Computed values

Task: estimate the GW (G0W0@HSE06) result for CdIn4As4Se [#160].
Answer: computed least direct gap 0.51 eV, quasiparticle weight at valence top 0.74, quasiparticle weight at conduction bottom 0.76, computed band gap with spin-orbit coupling 0.41 eV and computed least direct gap with spin-orbit coupling 0.41 eV